Simulation summary

MoNb₂TiB₄C₂ [No. 160] by PBEsol => cell volume (hexagonal axes) 284.4 Å³, number of formula units Z 3
IrMoTa₂ [No. 225] by r2SCAN => cell volume (Z = 4) 260.1 Å³